Calculated properties

Compound  Space group  Functional  Remark  Result
Ca3PdN  Pm-3m  r2SCAN+rVV10  -  conventional cell volume 107.7 Å³; number of formula units Z 1
trirutile Fe2TeO6  -  PBE+U  -  conventional cell volume 200.9 Å³; number of atoms in the cell 18
CaIn5Sn2  P4/mmm  DFT-r2SCAN  -  unit cell volume 211.5 Å³; number of formula units Z 1; volume per atom 26.44 Å³
InP  P4/nmm  DFT (LDA)  -  conventional cell volume (Z = 2) 84.10 Å³; volume per atom 21.03 Å³
Ca6Se3O2  C2/m  MACE-MPA-0 (machine-learned potential)  -  cell volume 513.3 Å³; number of atoms in the cell 22
CsKSn2As2  P3m1  DFT-PBEsol  -  unit cell volume 197.6 Å³; number of atoms in the cell 6
Sr9Tl4H  I4/m  DFT-r2SCAN  -  conventional cell volume 1012 Å³; number of atoms in the cell 28
LiAgIn2Te4  I-42m  r2SCAN+rVV10  -  unit cell volume (16 atoms) 525.1 Å³; volume per atom 32.82 Å³
PdAuIn2  P4/mmm  DFT-PBEsol  -  volume of the conventional unit cell 73.27 Å³; number of atoms in the cell 4
Cs2GeCl5Br  I4mm  DFT-r2SCAN  -  unit-cell volume (Z = 2) 568.0 Å³
PtCo3Ni  R3m  HSEsol  doubtful: the cell isn't fully relaxed  volume of the unit cell (hexagonal axes, Z = 3) 184.7 Å³
GeSi2N4  Pm  DFT-PBEsol  -  unit cell volume 155.0 Å³; number of formula units Z 2
fcc Y  -  PET-OMAD-S (machine-learned potential)  -  volume of the conventional unit cell (4 atoms) 123.1 Å³
Sb2TlP3  P-6m2  MACE-MPA-0 (machine-learned potential)  -  unit cell volume 174.0 Å³; number of atoms in the cell 6; volume per atom 29.00 Å³
Fe3AlSi2  P-3m1  DFT-r2SCAN  -  volume of the unit cell (Z = 1) 62.88 Å³
Au4Ga  I-42m  PET-OMat-S (machine-learned potential)  -  cell volume V 192.9 Å³; number of formula units Z 2
W4S7Se  P3m1  SevenNet-0+D3(BJ) (machine-learned potential)  -  unit cell volume 212.5 Å³; number of formula units Z 1; volume per atom 17.71 Å³
NiAs-type ScTe  P63/mmc  DFT-r2SCAN  -  unit-cell volume 102.6 Å³; number of formula units Z 2
CaCd2  Imma  DFT-r2SCAN  -  cell volume 313.2 Å³; number of formula units Z 4; volume per atom 26.10 Å³
Tl3ThSb3Se8  R-3m  r2SCAN+rVV10  -  unit cell volume (hexagonal axes, Z = 3) 1358 Å³
dwornikite (NiSO4·H2O)  -  DFT-r2SCAN  -  cell volume 340.9 Å³; number of atoms in the cell 36; volume per atom 9.470 Å³
Al3B2As5  I-4m2  DFT-r2SCAN  -  unit cell volume (20 atoms) 379.5 Å³
Pt5Bi2Sb4  P-3m1  r2SCAN+D4  -  unit-cell volume (Z = 1) 246.0 Å³
cubic BaSnO3  Pm-3m  DFT-r2SCAN  -  unit-cell volume (5 atoms) 70.73 Å³